First-principles data

compound  space group  method  density of states within about 0.2 eV of the Fermi level [states/eV per atom]
NbWAlC  P63mc  r²SCAN  0.380